{"formula": "TlSe-type InGaTe2", "sg": "I4/mcm", "xc": "vdW-DF3-opt1", "unit-cell volume [Å³]": 465.5, "number of formula units Z": 4}
{"formula": "Ni12Fe8V3B6", "sg": "Fm-3m", "xc": "r²SCAN", "unit-cell volume (116 atoms) [Å³]": 1154}
{"formula": "IrTh3H4O4", "sg": "Amm2", "xc": "r²SCAN", "unit-cell volume [Å³]": 289.4, "number of formula units Z": 2}
{"formula": "VTaCu6Se8", "sg": "P-4m2", "xc": "PBEsol", "unit-cell volume (Z = 1) [Å³]": 343.6}
{"formula": "rock-salt SiC", "sg": "Fm-3m", "xc": "PBE", "unit-cell volume (8 atoms) [Å³]": 66.78}
{"formula": "lithium arsenate (Li3AsO4)", "sg": "Pmn2_1", "xc": "PBE", "unit-cell volume (16 atoms) [Å³]": 173.0}
{"formula": "GaCuTa4", "sg": "I422", "xc": "r²SCAN", "unit-cell volume (12 atoms) [Å³]": 196.0}
{"formula": "Er2Ti2O7", "sg": "Fd-3m", "xc": "r²SCAN", "unit-cell volume (88 atoms) [Å³]": 1008}
{"formula": "ZrTa2C3", "sg": "P21/m", "xc": "PBEsol", "unit-cell volume (12 atoms) [Å³]": 137.5}
{"formula": "KNaTeBr4Cl2", "sg": "C2", "xc": "LDA", "remark": "doubtful: it relaxed to a cell whose proportions differ from the given one's by over 8%", "unit-cell volume [Å³]": 560.4, "number of formula units Z": 2, "volume per atom [Å³]": 31.14}
{"formula": "potassium triniobate (KNb3O8)", "sg": "Cmcm", "xc": "revPBE", "unit-cell volume (48 atoms) [Å³]": 777.1}
{"formula": "N8H32SeO31I8", "sg": "P1", "xc": "HSE06+D3", "unit-cell volume [Å³]": 915.2, "number of atoms in the cell": 80}
{"formula": "Sn2Pb2Se2STe", "sg": "Cm", "xc": "MACE-MPA-0 (machine-learned potential)", "unit-cell volume (16 atoms) [Å³]": 474.7}
{"formula": "Sn3SSe5", "sg": "R3", "xc": "PBE+D3(BJ)", "unit-cell volume (hexagonal axes) [Å³]": 677.2, "number of atoms in the cell": 27}
{"formula": "NiCu16Y7O32", "sg": "P1", "xc": "r²SCAN+U", "unit-cell volume [Å³]": 602.0, "number of formula units Z": 1}
{"formula": "WNb", "sg": "Cmmm", "xc": "r²SCAN+rVV10", "unit-cell volume (Z = 2) [Å³]": 66.84}